| compound | space group | theory | unit cell volume (Z = 2) [Å³] |
|---|---|---|---|
| Ge<sub>6</sub>S<sub>5</sub>Se | C2/m, monoclinic | PBE | 490.0 |